{"compound": "Eu4PdZn12", "space_group": "No. 229", "method": "PBE+U", "unit cell volume [Å³]": 715.0, "number of atoms in the cell": 34}